When CdTe is calculated with PET-OMAD-S (machine-learned potential), the unit cell volume (8 atoms) is 274.1 Å³ and the volume per atom is 34.27 Å³.

We ran r2SCANh on Cd$_4$Te$_3$S (space group Pmm2) and found that its unit cell volume is 258.6 Å³ and its number of formula units Z is 1.

We ran SCAN on NaCl-type SnAs and found that its unit cell volume is 189.3 Å³ and its number of atoms in the cell is 8.

We ran MACE-MPA-0 (machine-learned potential) on ZrSc$_2$Sr$_3$O$_9$ (space group P$\bar{3}$m1) and found that its unit cell volume (Z = 1) is 214.3 Å³.

We ran r²SCAN on ScAuBa$_2$O$_6$ (space group Fm$\bar{3}$m) and found that its unit cell volume is 549.2 Å³, its number of atoms in the cell is 40 and its volume per atom is 13.73 Å³.

We ran r²SCAN on PdBaSi$_3$ (space group I4mm) and found that its unit cell volume is 199.4 Å³ and its number of atoms in the cell is 10.

When InScSi$_2$O$_7$ (space group C2) is calculated with r2SCAN+rVV10, the unit cell volume (22 atoms) is 257.8 Å³.

When Nb$_3$Ru$_2$N$_5$ (space group R$\bar{3}$m) is calculated with PET-OMat-S (machine-learned potential), the unit cell volume (hexagonal axes) is 314.6 Å³ and the number of atoms in the cell is 30.

We ran LDA on PdAl (space group R-3m) and found that its unit cell volume (hexagonal axes) is 82.50 Å³ and its number of atoms in the cell is 6.

We ran PET-OMat-S (machine-learned potential) on HgSiNP (space group P3m1) and found that its unit cell volume (4 atoms) is 70.77 Å³.

We ran PBEsol on Nb3CN2 (space group I4/mmm) and found that its unit cell volume is 128.1 Å³ and its number of formula units Z is 2.

We ran r²SCAN on Ga$_2$Fe$_4$B (space group I4/mcm) and found that its unit cell volume (Z = 4) is 330.4 Å³ and its volume per atom is 11.80 Å³.

We ran r2SCAN+D3(BJ) on TiHfS$_2$Se$_2$ (space group P2/m) and found that its unit cell volume is 132.9 Å³, its number of formula units Z is 1 and its volume per atom is 22.16 Å³.

When Nb$_2$MoZr$_2$N$_5$ (space group R3m) is calculated with PET-OMAD-S (machine-learned potential), the unit cell volume (hexagonal axes, Z = 3) is 325.2 Å³.

We ran r2SCAN+rVV10 on C$_8$H$_8$BiCl$_3$N$_4$ (space group P$\bar{1}$) and found that its unit cell volume is 617.8 Å³, its number of formula units Z is 2 and its volume per atom is 12.87 Å³.

We ran PET-OMAD-S (machine-learned potential) on CdKP (space group P6$_3$/mmc) and found that its unit cell volume (6 atoms) is 164.1 Å³.

When alpha-WP$_2$ is calculated with MACE-MPA-0 (machine-learned potential), the unit cell volume (Z = 4) is 178.6 Å³ and the volume per atom is 14.89 Å³.

When LuAu2 (space group I4/mmm) is calculated with rev-vdW-DF2, the unit cell volume (6 atoms) is 118.9 Å³.

We ran PBEsol on ordered In$_{0.2}$Ga$_{0.8}$P$_{0.2}$As$_{0.8}$ (space group R3m) and found that its unit cell volume (hexagonal axes) is 696.2 Å³ and its number of atoms in the cell is 30.

When ordered GaP$_{0.4}$As$_{0.6}$ (space group Imm2) is calculated with GFN1-xTB (tight binding), the unit cell volume (20 atoms) is 466.6 Å³.

When Al$_4$NiLu$_2$Si$_2$ (space group I4/mmm) is calculated with r²SCAN, the unit cell volume (Z = 2) is 308.8 Å³ and the volume per atom is 17.15 Å³.

When Pd$_7$Pt$_5$ (space group Cm) is calculated with SevenNet-0 (machine-learned potential), the unit cell volume (24 atoms) is 372.9 Å³.

When In$_5$Rh$_2$Mg$_4$ (space group P2/m) is calculated with r²SCAN, the unit cell volume is 227.7 Å³ and the number of atoms in the cell is 11.

We ran CHGNet 0.3.0 (machine-learned potential) on ordered Mo$_{0.5}$W$_{0.5}$O$_3$ (space group P1) (remark: doubtful) and found that its unit cell volume is 116.2 Å³ and its number of atoms in the cell is 8.

We ran HSE06 on Ru$_4$MoY$_3$ (space group P4/mmm) and found that its unit cell volume (8 atoms) is 144.2 Å³.

When La2YBiSb (space group Pmc21) is calculated with r²SCAN, the unit cell volume (Z = 2) is 326.5 Å³.

We ran HISS on TiTe (space group P$\bar{6}$m2) and found that its unit cell volume (2 atoms) is 40.88 Å³.

We ran r²SCAN on AuSrP (space group I$\bar{4}$m2) and found that its unit cell volume (12 atoms) is 279.5 Å³.

When In$_2$ScYN$_4$ (space group P1) is calculated with SevenNet-l3i5 (machine-learned potential), the unit cell volume is 209.9 Å³, the number of formula units Z is 2 and the volume per atom is 13.12 Å³.

When delafossite CoPdO$_2$ is calculated with CHGNet 0.3.0 (machine-learned potential), the unit cell volume (hexagonal axes) is 129.2 Å³ and the number of formula units Z is 3.

When ordered Sc$_4$SnSe$_{0.5}$S$_{2.5}$ (space group Immm) is calculated with PET-MAD-S 1.6 (machine-learned potential), the unit cell volume (32 atoms) is 640.6 Å³.

When MoTa (space group Cmmm) is calculated with r²SCAN, the unit cell volume (12 atoms) is 199.8 Å³.